First-principles data

compound	symmetry	method	result
CuHfSi2	P4/nmm, No. 129	GGA-PBEsol	cell volume V 118.4 Å³; number of formula units Z 2
GeIrO4	P2_1/c, No. 14	r²SCAN	cell volume V (12 atoms) 120.2 Å³